- AlBN2 [P-4m2, No. 115]: PET-OMat-S (machine-learned potential) conventional cell volume 65.09 Å³, number of formula units Z 2, volume per atom 8.136 Å³
- Ba6P2NCl3 [C2/m, No. 12]: r2SCAN conventional cell volume 792.2 Å³, number of formula units Z 2
- HfZrZnIn [I4/mmm, No. 139]: r2SCAN+rVV10 conventional cell volume 313.0 Å³, number of formula units Z 4
- TiO2 [Pnma, No. 62]: PBEsol conventional cell volume (12 atoms) 198.5 Å³